First-principles data

| Formula | Symmetry | Case | Method | Remark | Result |
|---|---|---|---|---|---|
| InAl2P2Sb | Cm | Se on the P site (SeP) (next to 3 Al and 1 In), 1 in 12 | DFT-PBEsol | - | calculated largest spacing between adjacent energy levels near the Fermi level 0.992 eV; calculated electronic gap between occupied and empty levels 0.000 eV |
| ordered In0.6Al0.4P0.2Sb0.8 | Cm | Ga on the In site (GaIn) (site 2 of 3), 1 in 9 | DFT-HSE06 | - | calculated largest spacing between adjacent energy levels near the Fermi level 0.830 eV; calculated electronic gap between occupied and empty levels 0.830 eV |
| intermetallic Sr3Bi2 | R-3 | - | DFT-PBEsol | doubtful: the k-points may have missed a band edge, or a crossing of bands | calculated largest spacing between adjacent energy levels near the Fermi level 0.500 eV |
| CsVI3 | P63/mmc | neutral V vacancy, 30-atom cell | DFT-HSE06 | not the ground state | calculated largest spacing between adjacent energy levels near the Fermi level 1.494 eV; calculated electronic gap between occupied and empty levels 1.494 eV; net spin magnetic moment per cell 13 μ_B; highest spin magnetic moment among all atomic sites 2.816 μ_B |